Computed values

crystal & space group & theory & unit cell volume [Å³] & number of atoms in the cell \\
\hline
Aurivillius-phase strontium bismuth niobate & Cmc2_1 & DFT-r2SCAN & 778.4 & 56 \\